DFT results

Zr2Pt2GaSb (I-42d) by r2SCAN => c_v at 298 K 0.186 J/g·K